Simulation summary

At the DFT (r2SCAN) level, ζ′-Au$_{5}$Sn shows an absorption of a small sphere in water (400 to 700 nm) of 20 μm²/μm³ and an absorption of a small sphere in water (700 to 1350 nm) of 2.7 μm²/μm³.